HfMo2Si6 [C222] was studied in optB86b-vdW, where its unit cell volume (Z = 2) equals 257.9 Å³ and its volume per atom equals 14.33 Å³.
TlMgSiTe3 [P-31m] was studied in r2SCAN+rVV10, where its unit cell volume (Z = 2) equals 386.8 Å³ and its volume per atom equals 32.23 Å³.
Within PET-OMat-S (machine-learned potential), HfTiV2Mo8 [Pmm2] is found to have a unit cell volume of 202.7 Å³, a number of formula units Z of 1 and a volume per atom of 16.89 Å³.
CaPt5 [P6/mmm] was studied in LDA, where its unit cell volume equals 105.1 Å³ and its number of formula units Z equals 1.
Within r2SCAN+rVV10, Sr2Pd6Sn [C2/m] is found to have a unit cell volume (18 atoms) of 356.9 Å³ and a volume per atom of 19.83 Å³.
Within HSE06, AgCuTiCl6 [R3] is found to have a unit cell volume (hexagonal axes) of 733.9 Å³ and a number of formula units Z of 3.
Within HSE06, Fe4PtNi [Cmmm] is found to have a unit cell volume (12 atoms) of 156.6 Å³.
Within PBEsol, HfZr3TiN5 [Imm2] is found to have a unit cell volume (20 atoms) of 225.3 Å³.
Bi2Si2O7 [C2/m] was studied in HSE06, where its unit cell volume equals 306.4 Å³ and its number of atoms in the cell equals 22.
Within r2SCAN+rVV10, Zn5TeSe4 [I-4] is found to have a unit cell volume of 469.8 Å³ and a number of formula units Z of 2.
Within r²SCAN, MoNb5N6 [P-62m] is found to have a unit cell volume of 126.5 Å³ and a number of formula units Z of 1.
Within SevenNet-l3i5 (machine-learned potential), LuSc3N2O3 [Cm] is found to have a unit cell volume of 235.2 Å³ and a number of formula units Z of 2.
Within PET-MAD-S 1.6 (machine-learned potential), tetragonal barium molybdate(VI) is found to have a unit cell volume of 402.2 Å³ and a number of atoms in the cell of 24.
Within SevenNet-0 (machine-learned potential), RbIrF6 [R-3m] is found to have a unit cell volume (hexagonal axes) of 418.0 Å³ and a number of formula units Z of 3.
Al2B4N5As [P3m1] was studied in PBE+D3(BJ), where its unit cell volume equals 127.6 Å³ and its number of atoms in the cell equals 12.
RuMo5Al2 [P-4m2] was studied in r2SCAN+D3(BJ)+SOC, where its unit cell volume equals 117.7 Å³ and its number of atoms in the cell equals 8.